First-principles data

Rb3Cd2CrCl9 [C2/m] / r2SCAN+U+rVV10 / E above hull: 21 meV/atom / ρ_calc: 3.52 g/cm3
rhombohedral CuMg₂Co₃O₈ [R3m] / r2SCAN+U (remark: One compound that might be among its lowest competing phases, Cu5Co19O32 (structure by analogy, space group R3m, with 56 atoms in its primitive cell), went uncalculated, so the energy above the hull may be too low) / E above hull: 58 meV/atom
rhombohedral BaSn₃I₈ [R3̄m] / r2SCAN+rVV10 / E above hull: 39 meV/atom / E_coh per atom: 2.90 eV per atom / ρ_calc: 4.79 g/cm3 / energy of formation including the spin-orbit interaction: -0.857 eV per atom
monoclinic Bi₂CoTiO₆ [Pm] / r2SCAN+U / E above hull: 45 meV/atom / ρ_calc: 7.44 g/cm3 / energy of formation including the spin-orbit interaction: -1.818 eV per atom
orthorhombic Cs₃Hg₂Br₇ [Cmmm] / r2SCAN+rVV10 / E above hull: 14 meV/atom / E_coh per atom: 2.50 eV per atom / ρ_calc: 5.33 g/cm3 / energy of formation including the spin-orbit interaction: -1.315 eV per atom
orthorhombic Pr₃RuCl₃ [Pnma] / r2SCAN+rVV10 / E above hull: 0.0 meV/atom / ρ_calc: 5.89 g/cm3
tetragonal Gd₂Mo₃O₁₂ / r2SCAN / E above hull: 10 meV/atom / E_coh per atom: 6.16 eV per atom / ρ_calc: 4.47 g/cm3 [lab value: Gd2Mo3O12 (phase not stated): density = 4.58 g/cm³ (single crystal)]
tetragonal BiNpO₄ [P4/mmm] / r2SCAN / E above hull: 78 meV/atom / E_coh per atom: 5.44 eV per atom / ρ_calc: 10.6 g/cm3 / energy of formation including the spin-orbit interaction: -2.361 eV per atom
tetragonal CuAuGa₂Se₄ [I4̄] / r2SCAN / E above hull: 50 meV/atom / E_coh per atom: 3.36 eV per atom / ρ_calc: 6.42 g/cm3 / energy of formation including the spin-orbit interaction: -0.468 eV per atom
monoclinic SiO₂ [C2/m] / r2SCAN / E above hull: 15 meV/atom / E_coh per atom: 6.46 eV per atom / ρ_calc: 2.02 g/cm3 [lab value: SiO2 (amorphous, fused quartz glass): density = 2.2 g/cm³ (293 K); SiO2 (phase not stated): cohesive energy = 445.8 kcal/mol]
tetragonal CaAg₂V₄O₁₂ [P4/nbm] / r2SCAN / E above hull: 0.0 meV/atom / E_coh per atom: 5.52 eV per atom / ρ_calc: 4.07 g/cm3
rhombohedral K₂HF [R3̄m] / r2SCAN / E above hull: 5 meV/atom / E_coh per atom: 2.83 eV per atom / ρ_calc: 2.00 g/cm3